Calculations on the AgNbO₃–KₓNa₁₋ₓSbO₃ (x = 0.5) heterointerface, coherently strained to (001)-oriented K₀.₅Na₀.₅SbO₃ with a dielectric-dependent hybrid + SOC (remark: this method failed a lab check: barrier for electrons) yield a conduction-band offset (K₀.₅Na₀.₅SbO₃ minus AgNbO₃) of -1.045 eV.